DFT results

tetragonal TaNbS₅ (I4mm) by SevenNet-l3i5 (machine-learned potential) (remark: doubtful: it relaxed to a cell whose proportions differ from the given one's by over 8%) => volume of the conventional unit cell 492.4 Å³, number of formula units Z 2
FeCo2NiB4 (Pm) by GGA-PBEsol => volume of the conventional unit cell (8 atoms) 60.70 Å³, volume per atom 7.588 Å³
rhombohedral CaHfO₃ (R3c) by r²SCAN => volume of the conventional unit cell (hexagonal axes) 390.3 Å³, number of atoms in the cell 30, volume per atom 13.01 Å³
monoclinic RbAuSe₃ (C2/c) by r²SCAN+rVV10 => volume of the conventional unit cell 592.6 Å³, number of formula units Z 4, volume per atom 29.63 Å³
MgHfPd2 (Fm-3m) by HSE => volume of the conventional unit cell 270.9 Å³, number of atoms in the cell 16
tetragonal TaNb₂W₃ (P4/mmm) by r²SCAN => volume of the conventional unit cell 100.8 Å³, number of formula units Z 1, volume per atom 16.81 Å³
tetragonal TiNbC₂ (P4/mmm) by PET-MAD-S 1.6 (machine-learned potential) => volume of the conventional unit cell (Z = 1) 43.11 Å³
D1a WNi₄ by r²SCAN+SOC => volume of the conventional unit cell 113.5 Å³, number of formula units Z 2
orthorhombic MgHg₂SSe₂ (Immm) by HSE => volume of the conventional unit cell 263.1 Å³, number of atoms in the cell 12
Ni4RhPt5 (P4/mmm) by r²SCAN => volume of the conventional unit cell 134.4 Å³, number of atoms in the cell 10, volume per atom 13.44 Å³
NaAcPo2 (R-3m) by GGA-PBEsol => volume of the conventional unit cell (hexagonal axes) 454.0 Å³, number of formula units Z 3, volume per atom 37.83 Å³
TaNbO5 (Pmn21) by GGA-PBE => volume of the conventional unit cell (Z = 2) 199.1 Å³, volume per atom 14.22 Å³
SrNi3Sb3 (R-3c) by r²SCAN => volume of the conventional unit cell (hexagonal axes) 890.0 Å³, number of formula units Z 6
PbFCl-type BaFBr by GGA-PBEsol => volume of the conventional unit cell 148.3 Å³, number of atoms in the cell 6
TaNb5C3Se6 (Cm) by HSE06+D3(BJ) => volume of the conventional unit cell 483.8 Å³, number of atoms in the cell 30
orthorhombic CrRh₂ (Cmcm) by GGA-PBEsol => volume of the conventional unit cell 153.0 Å³, number of formula units Z 4
triclinic PbMg₁₅Zn₈Se₁₆S₈ (P1) by r²SCANh => volume of the conventional unit cell 1162 Å³, number of atoms in the cell 48
monoclinic Ge₅Sn (P2/m) by SevenNet-l3i5 (machine-learned potential) => volume of the conventional unit cell (Z = 2) 306.4 Å³
rhombohedral Sc₆TeO₁₂ (R3̄) by r²SCAN+D3(BJ)-ATM => volume of the conventional unit cell (hexagonal axes) 643.2 Å³, number of atoms in the cell 57
orthorhombic LiMnO₂ (Cmc2₁) by r²SCAN+U+rVV10 => volume of the conventional unit cell (Z = 4) 158.6 Å³
cubic ScHfCuZn (F4̄3m) by GGA-PBEsol => volume of the conventional unit cell 272.8 Å³, number of formula units Z 4
monoclinic RbLiZn₃O₄ (Cm) by r²SCAN => volume of the conventional unit cell (Z = 2) 227.0 Å³
monoclinic CsKH₄N₂ (Pm) by r²SCAN => volume of the conventional unit cell 130.7 Å³, number of atoms in the cell 8
rhombohedral TiWRe₂ (R3̄m) by GGA-PBEsol => volume of the conventional unit cell (hexagonal axes, 24 atoms) 358.6 Å³